Computed values

[r2SCAN meta-GGA] amorphous N50Si14W36 (remark: a learned potential made the glass; not converged): thermoelectric power (TEP) at 300 K = 8.3 μV/K